DFT results

Calculations on Ta₅RhO₁₄ (space group P1̄, #2) with r2SCAN+rVV10 yield a density of 8.83 g/cm³, an energy above competing phases of 17 meV/atom and a cohesive energy of 7.22 eV/atom.
Calculations on NiSbF₅ (space group P1̄, #2) with r2SCAN+U yield a density of 4.68 g/cm³.
Calculations on RhZn₂BiO₅ (space group Cmcm, #63) with r2SCAN+rVV10 yield a density of 8.63 g/cm³, an energy above competing phases of 101 meV/atom and a cohesive energy of 4.17 eV/atom.
Calculations on Ru₄Cr (space group I4/m, #87) with DFT-PBEsol yield a density of 11.64 g/cm³, a mean distance to the nearest neighbour of 2.628 Å, a lattice constant a of 5.912 Å, a lattice constant c of 3.726 Å and a mean distance from the Ru site to its 12 nearest neighbours of 2.642 Å.
With DFT-r2SCAN, we obtain for Ru₃Sr₄O₁₂ (space group Pmn2₁, #31) a density of 5.79 g/cm³, an energy above competing phases of 12 meV/atom, a cohesive energy of 5.22 eV/atom and a states at Fermi level of 0.28 per eV per atom.
Calculations on amorphous Al₀.₅La₀.₃Y₀.₁₃Ti₀.₀₇O₁.₅₃₅ with r2SCAN+rVV10 (remark: a learned potential made the glass) yield a density of 4.607 g/cm³, a Young's modulus of 99.670 GPa, a mean coordination of the cations of 5.455, a mean bond length of 2.161 Å and a formation energy of -3.494 eV/atom.
Calculations on Ru₂O₅ (space group C2/c, #15) with DFT-r2SCAN yield a density of 6.33 g/cm³, an energy above competing phases of -4 meV/atom, a cohesive energy of 4.86 eV/atom and a states at Fermi level of 0.05 per eV per atom.
Calculations on LaVO₄ (lanthanum vanadate) (space group I4₁/a, #88) with DFT-r2SCAN yield a density of 5.22 g/cm³, an energy above competing phases of 18 meV/atom and a cohesive energy of 6.60 eV/atom.
With DFT-r2SCAN, we obtain for C15 Fe₂Gd (space group Fd3̄m, #227) a density of 8.88 g/cm³.
With r2SCAN+rVV10, we obtain for CdCuSi₃As₅ (space group Pna2₁, #33) a density of 4.87 g/cm³, an energy above competing phases of 20 meV/atom and a cohesive energy of 3.64 eV/atom.
With r2SCAN+rVV10, we obtain for amorphous AlOxNy (O:N = 60:40) (remark: a learned potential made the glass) a density of 3.10 g/cm³.
With DFT-r2SCAN, we obtain for Sr₂Ba₇ (space group P6̄2m, #189) a density of 3.27 g/cm³.
Calculations on DyK₃As₂S₈ (space group C2/c, #15) with HSE06+D3 yield a density of 3.19 g/cm³ and an energy above competing phases of 3 meV/atom.
Calculations on IrLaO₄ (space group P2₁/c, #14) with DFT-r2SCAN yield a density of 8.24 g/cm³.
Calculations on Fe₁₀YLa (space group Pmmm, #47) with DFT-r2SCAN yield a density of 7.04 g/cm³.
Calculations on BaLaMnF7 (space group P21/c) with r2SCAN+U yield a density of 5.24 g/cm³ and an energy above competing phases of 25 meV/atom.